Computed values

r2SCAN+rVV10 run on C10H15CuN3O4 (space group P-1) finished: main component V_zz of the EFG tensor at Cu = -16.0 ×10²¹ V/m², η of the EFG at Cu = 0.01, size of the Cu NMR quadrupolar coupling C_Q = 85.1 MHz, highest zero-field quadrupole resonance frequency of the Cu nuclei = 42.6 MHz
r²SCAN run on Li12Na2KRbSi4O16 (space group I4/m) finished: main component V_zz of the EFG tensor at Rb = 0.58 ×10²¹ V/m², η of the EFG at Rb = 0.00, size of the Rb NMR quadrupolar coupling C_Q = 1.87 MHz, highest zero-field quadrupole resonance frequency of the Rb nuclei = 0.936 MHz, main component V_zz of the EFG tensor at K = 2.60 ×10²¹ V/m², η of the EFG at K = 0.00
r²SCAN run on In3Zr (space group I4/mmm) finished: main component V_zz of the EFG tensor at Zr = -2.05 ×10²¹ V/m², η of the EFG at Zr = 0.00, size of the Zr NMR quadrupolar coupling C_Q = 8.72 MHz, highest zero-field quadrupole resonance frequency of the Zr nuclei = 2.62 MHz
r2SCAN+rVV10 run on PtLa6P2S3 (space group C2/m) finished: main component V_zz of the EFG tensor at P = 0.57 ×10²¹ V/m², η of the EFG at P = 0.22
r²SCAN run on NiScGe3 (space group Cmmm) finished: main component V_zz of the EFG tensor at Sc = 0.49 ×10²¹ V/m², η of the EFG at Sc = 0.95, size of the Sc NMR quadrupolar coupling C_Q = 2.63 MHz, highest zero-field quadrupole resonance frequency of the Sc nuclei = 0.508 MHz, main component V_zz of the EFG tensor at Ni = -2.86 ×10²¹ V/m², η of the EFG at Ni = 0.23
r²SCAN run on NbCuO3 (space group P21/c) finished: main component V_zz of the EFG tensor at Cu = 6.50 ×10²¹ V/m², η of the EFG at Cu = 0.13, size of the Cu NMR quadrupolar coupling C_Q = 34.6 MHz, highest zero-field quadrupole resonance frequency of the Cu nuclei = 17.4 MHz, main component V_zz of the EFG tensor at Nb = 5.03 ×10²¹ V/m², η of the EFG at Nb = 0.86
r2SCAN+U run on PtFeLa2O6 (space group P-1) finished: main component V_zz of the EFG tensor at La = -13.9 ×10²¹ V/m², η of the EFG at La = 0.77, size of the La NMR quadrupolar coupling C_Q = 69.4 MHz, highest zero-field quadrupole resonance frequency of the La nuclei = 13.9 MHz, main component V_zz of the EFG tensor at Fe = 15.3 ×10²¹ V/m², η of the EFG at Fe = 0.13
r2SCAN+rVV10 run on LuPS4 (space group P-1) finished: main component V_zz of the EFG tensor at Lu = -7.69 ×10²¹ V/m², η of the EFG at Lu = 1, size of the Lu NMR quadrupolar coupling C_Q = 649 MHz, highest zero-field quadrupole resonance frequency of the Lu nuclei = 124 MHz, main component V_zz of the EFG tensor at P = -1.93 ×10²¹ V/m², η of the EFG at P = 0.21